- MgS2O6 [R3]: PBEsol+D3(BJ) volume of the conventional unit cell (hexagonal axes) 363.9 Å³, number of atoms in the cell 27
- Ni2Mg3Si [Fd-3m]: r2SCAN volume of the conventional unit cell (96 atoms) 1417 Å³